Computed values

1. Mg2ScUN4 in #10: r2SCAN conventional cell volume 96.32 Å³, number of formula units Z 1
2. V3Al in #194: r2SCAN+rVV10 conventional cell volume 110.4 Å³, number of atoms in the cell 8, volume per atom 13.80 Å³